Q: What does r2SCAN give for CaMg15 [P-6m2]?
A: The reflectance (450 nm) is 88 %, the reflectance (550 nm) is 89 %, the reflectance (633 nm) is 90 % and the reflectance (650 nm) is 90 %.

Task: estimate the r2SCAN result for NiIr5 [Cmmm].
Answer: reflectance (450 nm) 73 %, reflectance (550 nm) 75 %, reflectance (633 nm) 76 % and reflectance (650 nm) 76 %

Task: estimate the r2SCAN result for EuGdMg2 [P4/mmm].
Answer: reflectance (450 nm) 45 %, reflectance (550 nm) 46 %, reflectance (633 nm) 48 % and reflectance (650 nm) 48 %

Task: estimate the r2SCAN result for Ca2AgSn2 [P4/mbm].
Answer: reflectance (450 nm) 43 %, reflectance (550 nm) 56 %, reflectance (633 nm) 56 % and reflectance (650 nm) 56 %